First-principles data

Crystal; Symmetry; System; Functional; Remark; Result
CsAuI4; C2/c, No. 15; -; r2SCAN+rVV10; -; "distance to the convex hull 18 meV/atom; cohesive energy per atom 2.40 eV atom⁻¹; calculated density 5.42 g/cm^3; DFT+SOC formation energy -0.657 eV atom⁻¹"
Zr3TiCu2; P4mm, No. 99; -; r²SCAN; -; "mean Bader charge on zirconium atoms 0.63 e; mean Bader charge on titanium atoms 0.83 e; mean Bader charge on copper atoms -1.25 e"
Mg5Al; P-62m; -; r²SCAN; -; "imaginary part of the interband dielectric function at 0.5 eV 189; imaginary part of the interband dielectric function at 0.75 eV 95; imaginary part of the interband dielectric function at 1 eV 59; imaginary part of the interband dielectric function at 1.25 eV 43; imaginary part of the interband dielectric function at 1.5 eV 29; imaginary part of the interband dielectric function at 2 eV 11"
lanthanum copper oxyselenide; P4/nmm, No. 129; V_{Cu}; DD-RSH-CAM; -; "E(0/-1) - E_VBM 0.04 eV; E_CBM - E(0/-1) 3.26 eV"
Ag4O2N2S; Pna21, No. 33; -; r²SCAN; -; "distance to the convex hull 397 meV/atom; cohesive energy per atom 3.33 eV atom⁻¹; calculated density 6.42 g/cm^3"
C10H16CdN6NiO2; C2/c, No. 15; -; r2SCAN+rVV10; -; "electron DOS effective mass 11 m_0; conduction-band effective DOS at room temperature 9e+20 cm⁻³; energy separation to the next conduction band 0.00 eV; mh* (DOS) 20 m_0; effective density of states for holes at room temperature 2.3e+21 cm⁻³; valence-band separation Ev1 − Ev2 0.00 eV"
BaPd2S4; P21/m, No. 11; H_{i}; r2SCAN with HSE06 band edges; further charges may be stable; spectral width of the emission at room temperature (h⁺ capture, initial q = -1) 0.30 eV
vanadyl molybdate; P4/n, No. 85; Gd_{Mo}, on 1 of 4 sublattice sites; HSE06; doubtful: the average over energy may be far from the value at the Fermi level itself, and can even change the other way; density of states within about 0.4 eV of the Fermi energy 0.090 states/eV per atom
Hf4N3; R3m, No. 160; -; a learned potential, on slabs that it relaxed and DFT didn't; -; "area-weighted surface energy of the Wulff shape (MLIP-relaxed slabs, no DFT relaxation) 2.33 J m⁻²; area fraction of the dominant facet family in the Wulff shape (MLIP-relaxed slabs, no DFT relaxation) 48 %; flatness of the equilibrium crystal shape from slabs relaxed with a machine-learning potential rather than DFT 1; elongation of the Wulff polyhedron based on surface slabs relaxed by a machine-learned force field instead of DFT 1.08; sphericity of the equilibrium crystal shape from slabs relaxed with a machine-learning potential rather than DFT 0.93"
Hf4AlSi4; C2/m, No. 12; -; r²SCAN; -; "N_5d(EF) of Hf in states/(eV·Hf atom) 0.65; N_3p(EF) of Al in states/(eV·Al atom) 0.12; N_3p(EF) of Si in states/(eV·Si atom) 0.11"
Rb2GeS3; C2/m; -; r2SCAN+rVV10 and r2SCAN; -; "strongest infrared line wavenumber 438 cm-1; integrated molar absorption coefficient of the strongest IR band 311 km/mol; combined IR intensity of all vibrational modes 1194 km/mol; maximum polar LO phonon wavenumber 466 cm-1"
defect-spinel aluminium sulfide; -; -; r²SCAN; -; "u_rms of Al along c at 298 K 0.085 Å; rms thermal displacement of Al atoms normal to the c axis at 298 K 0.088 Å; u_rms of S along c at 298 K 0.079 Å; rms thermal displacement of S atoms normal to the c axis at 298 K 0.081 Å"
half-Heusler niobium iron antimonide; -; -; r²SCAN; -; formation enthalpy -0.26 eV atom⁻¹
MnFeGe; P-62m; neutral Mn vacancy, 27-atom cell; PBEsol+DMFT; -; "highest long-lived on-site d-electron moment in the paramagnetic (PM) phase 3.034 μB; largest instantaneous d-shell magnetic moment 3.299 μB"
Sb_P at the Au(001)/InP(001) interface; -; 1.43 x 10^14 cm^-2; HSE06; "an idealized interface; the same calculation in r2SCAN failed its lab check on Si and Ge"; "electron Schottky barrier height 0.43 eV; p-type Schottky barrier height 0.92 eV"
rutile SnO2; P42/mnm; C on O's site; PBE0; "C_O(+6) may not be converged; the host may rearrange around C_O(+6)"; metastable E(+6/+5) - E_VBM 1.72 eV